DFT results

With r2SCAN+rVV10, we obtain for Cl5 F1 K2 Re1 [I4mm] a conduction-band effective mass of 14.00 m_e.